First-principles data

When Ba3(CN2)2Te [Pnnm] is calculated with HSE06, the cell volume V (Z = 2) is 487.8 Å³.
We ran PET-OMat-S (machine-learned potential) on sodium thioantimonate (Na3SbS4) [I-43m, #217] and found that its cell volume V (Z = 2) is 381.1 Å³.